Computed values

DFT-HSE06 predicts that In6P4AsSb in P3m1 has a calculated minimum vertical band gap of 0.554 eV.